DFT results

We ran r2SCAN on RaBaReO4 [P4/nmm] and found that its total spin moment is 0.00 μB per formula unit.
When PbC2NH8I2Br [P1] is calculated with optB86b-vdW, the total spin moment is 0.00 μB per formula unit.